a-Er0.6Si0.4O1.7 on a Si substrate; r²SCAN (remark: a learned potential made the glass; this method failed its lab check); insulator mass density ρ 6.204 g/cm^3; electronic contribution to the insulator's dielectric constant 3.076
a-Ta0.7Sm0.3O2.2 on a 4H-SiC substrate; r²SCAN (remark: a learned potential made the glass); insulator mass density ρ 7.187 g/cm^3; electronic contribution to the insulator's dielectric constant 3.889
amorphous Al0.9Ti0.1O1.55 on GaN; r²SCAN (remark: a learned potential made the glass); insulator mass density ρ 2.78 g/cm^3; electronic contribution to the insulator's dielectric constant 2.71
amorphous MgSiO3 on monolayer MoS2; r²SCAN (remark: a learned potential made the glass; this method failed its lab check); insulator mass density ρ 2.592 g/cm^3; electronic contribution to the insulator's dielectric constant 2.401
a-Si0.8Ta0.2O1.53N0.38 on a GaSb substrate; r²SCAN (remark: a learned potential made the glass; this method failed its lab check); insulator mass density ρ 3.555 g/cm^3; electronic contribution to the insulator's dielectric constant 2.798
a-Hf0.8Er0.2O1.9 on an InP substrate; r²SCAN (remark: a learned potential made the glass; this method failed its lab check); insulator mass density ρ 8.963 g/cm^3; electronic contribution to the insulator's dielectric constant 4.051
a-Be0.5Si0.5O1.09N0.27 on a 1L-MoS2 substrate; r²SCAN (remark: a learned potential made the glass; this method failed its lab check); insulator mass density ρ 2.366 g/cm^3; electronic contribution to the insulator's dielectric constant 2.595